Simulation summary

orthorhombic CeIrSb [Pnma, no. 62] | r2SCAN meta-GGA | unit-cell volume (12 atoms): 268.9 Å³
monoclinic KFeTe₂ [C2/c, no. 15] | r2SCAN meta-GGA | unit-cell volume: 547.8 Å³ | number of formula units Z: 4
rhombohedral FeB₂ (iron diboride) [R3̄m, no. 166] | DFT (PBEsol) | unit-cell volume (hexagonal axes): 134.6 Å³ | number of formula units Z: 6
α-elemental tin [Fd3̄m, no. 227] | r2SCAN meta-GGA | unit-cell volume (8 atoms): 282.9 Å³